Calculated properties

[isotropic Eliashberg theory in r2SCAN] tetragonal SrPtIn3 (#107): superconducting critical temperature Tc (isotropic Migdal–Eliashberg, r2SCAN) = 0.5 K
[isotropic Eliashberg theory in r2SCAN] orthorhombic Mo2IrB2 (#71): superconducting critical temperature Tc (isotropic Migdal–Eliashberg, r2SCAN) = 2.7 K
[isotropic Eliashberg theory in r2SCAN] tetragonal Li2Pd3H3 (#139): superconducting critical temperature Tc (isotropic Migdal–Eliashberg, r2SCAN) = 2.9 K
[isotropic Eliashberg theory in r2SCAN] hexagonal ScMgPd (#189): superconducting critical temperature Tc (isotropic Migdal–Eliashberg, r2SCAN) = 2.1 K